Calculated properties

Crystal  Symmetry  System  Method  Remark  Result
Hf4PtPd  P4/mmm  +2.4% uniaxial strain along [001]  r2SCAN+SOC  doubtful  E(ε) − E(0) 2.652 meV per atom
LuInSn2  P4/nmm  +4.5% shear strain between [110] and [001]  PET-OMat-S (machine-learned potential)  -  E(ε) − E(0) 2.511 meV per atom; shear stress σs 0.689 GPa
In2GaAlP3Sb  Cm  +2% biaxial strain in the (001) plane  DFT (r2SCAN)  -  E(ε) − E(0) 6.124 meV per atom; avg. in-plane stress (+ = tension) 1.918 GPa
orthorhombic LaScO3  Pnma  -0.8% biaxial strain in the (001) plane  r2SCAN+SOC  -  E(ε) − E(0) 1.476 meV per atom; avg. in-plane stress (+ = tension) -2.241 GPa